First-principles data

Sc4Sb2AsS (space group P2/m, No. 10)
functional: r2SCAN
color coordinate L*: 68
CIELAB red-green coordinate a*: -1
CIELAB b*: -4
chroma in the CIE L*a*b* colour space: 4

MgPd8Al2 (space group Immm, No. 71)
functional: r2SCAN
color coordinate L*: 81
CIELAB red-green coordinate a*: 0.00
CIELAB b*: 0.00
chroma in the CIE L*a*b* colour space: 0.00

FeIrP (space group F-43m, No. 216)
functional: r2SCAN
color coordinate L*: 81
CIELAB red-green coordinate a*: 2
CIELAB b*: -1
chroma in the CIE L*a*b* colour space: 2

Y2Pd3AuSi4 (space group P-4m2)
functional: r2SCAN
color coordinate L*: 75
CIELAB red-green coordinate a*: 1
CIELAB b*: 6
chroma in the CIE L*a*b* colour space: 6